Computed values

## Na5CuO4 (P4/nmm)
r2SCAN shifted to the HSE06 gap results
static index of refraction (electronic only): 1.87
high-frequency dielectric constant ε_∞: 3.49
RI at 589 nm: 1.98
Δn (long-wavelength limit): 0.326
birefringence at 589 nm: 0.432
threshold energy for direct absorption of 1 per micrometer: 2.77 eV

## NaErO2 (R-3m)
r2SCAN shifted to the HSE06 gap results
static index of refraction (electronic only): 1.80
high-frequency dielectric constant ε_∞: 3.24
RI at 589 nm: 1.83
Δn (long-wavelength limit): 0.088
birefringence at 589 nm: 0.093
Abbe number: 43